DFT results

* MgZnK2F6 [Fm-3m]: PET-MAD-S 1.6 (machine-learned potential) unit cell volume 515.3 Å³, number of atoms in the cell 40, volume per atom 12.88 Å³
* Fe3H2N3 [P1]: r2SCAN volume of the conventional unit cell 79.92 Å³, number of atoms in the cell 8
* α-cristobalite O2Si [P41212]: LDA cell volume V (12 atoms) 151.6 Å³
* C4RuSc3 [Immm]: PBEsol unit-cell volume (16 atoms) 179.7 Å³
* HfO8Si2Ti [I-4m2]: MACE-MPA-0 (machine-learned potential) conventional cell volume 252.4 Å³, number of formula units Z 2
* Cl6CsV [R-3m]: HSE06 cell volume V (hexagonal axes) 771.9 Å³, number of atoms in the cell 24, volume per atom 32.16 Å³
* CaLa5S8 [I-4]: TM volume of the unit cell (28 atoms) 649.9 Å³
* CaPd6Ti [P4/mmm]: r2SCAN unit cell volume 127.4 Å³, number of formula units Z 1